## VAl<sub>1.5</sub>Pt<sub>1.5</sub> (I4/mmm, No. 139), randomly substituted solid solution
r2SCAN results
mean nearest neighbour distances (V–Al): 2.77 Å
mean nearest neighbour distances (V–Pt): 2.75 Å
mean nearest neighbour distances (Al–Al): 2.82 Å
mean nearest neighbour distances (Al–Pt): 2.68 Å
mean nearest neighbour distances (Pt–Pt): 2.86 Å